First-principles data

tetragonal ScAgSe$_{2}$ (P$\bar{4}$2$_{1}$m, #113)
functional: DFT-PBEsol
minimum optical phonon frequency ω$_{min}$ at the Γ point (imaginary modes negative): 49.60 cm-1
coefficient of linear expansion at 300 K averaged over the three principal axes: 14.38 ppm/K
linear thermal expansion coefficient perpendicular to the c axis at 300 K: 29.61 ppm/K
linear thermal expansion coefficient parallel to the c axis at 300 K: -16.09 ppm/K
mean Gruneisen parameter ⟨γ⟩ (300 K): 1.547
isobaric heat capacity at 300 K: 97.56 J/(mol K)